| Crystal | Symmetry | Functional | Density of states at the Fermi level with spin-orbit coupling [per eV per atom] |
|---|---|---|---|
| Ti2RhPtGa2 | P-6m2, No. 187 | r2SCAN meta-GGA | 0.62 |